Computed values

tetragonal Re₄SmSi₂ [P4₂/mnm] by r2SCAN => plasma frequency 3.78 eV, v$_F$,rms 4.23 ×10⁵ m/s, electrical resistivity times electron MFP 15.4 ×10⁻¹⁶ Ω m², lowest free-carrier plasma energy 3.21 eV, plasma frequency along the direction where it is highest 4.72 eV, resistivity–mean free path product along the best axis 10.3 ×10⁻¹⁶ Ω m²
BaMnP$_2$O$_8$ [#147], temperature: 600 K by r2SCAN+U => median heat-carrier speed in the least thermally conductive direction 2.4 km s⁻¹, median relaxation time of heat-carrying phonons along the lowest-κ direction 4.5 ps
PbGe$_5$ [#44] by LDA => lowest q = 0 optical phonon frequency ν$_{opt}$ (minus sign if imaginary) 51.01 cm⁻¹
Eu3In2P4 [Pnnm] by HSE06 => magnetic moment per atom 2.33 Bohr magnetons per atom
barium thiosilicate [#11], temperature: 600 K by r2SCAN+rVV10 => lattice thermal conductivity κ$_L$ 0.71 W m⁻¹ K⁻¹, phonon thermal conductivity of the isotopically pure crystal 0.71 W m⁻¹ K⁻¹, lattice thermal conductivity at a grain size of 100 nm 0.61 W m⁻¹ K⁻¹, lattice thermal diffusivity 0.47 mm²/s, isochoric heat capacity Cv 1.51 MJ/(m³ K), C$_v$-weighted anharmonic phonon linewidth as % of frequency 6.3
C$_{10}$H$_8$Cl$_2$N$_2$OSV [#2] by r2SCAN+rVV10 => m$_e$* along [1−10] 3.7 m₀, electron effective mass along a direction 5° from [001] 20 m₀
PtPdCaGe$_2$ [#129], (100) surface plane, top layer PtPdCaGe2, then PtPdCaGe2 by r2SCAN => surface relaxation Δz of the outer Ca atoms (relative to the slab center, outward positive) -0.23 angstrom, surface relaxation Δz of the outer Pd atoms (relative to the slab center, outward positive) -0.48 angstrom, surface relaxation Δz of the outer Pt atoms (relative to the slab center, outward positive) -0.04 angstrom
Sn2GePb5 [Cmm2], +3% biaxial strain in the (001) plane, other dimensions held by PET-OMAD-S (machine-learned potential) (remark: without LO-TO splitting) => highest optical phonon frequency at Γ 167 cm⁻¹